Computed values

r2SCAN+rVV10 predicts that Tb5Sb3 (P63/mcm, No. 193) has a non-4f contribution to the total magnetic moment of 0.00 μB per formula unit.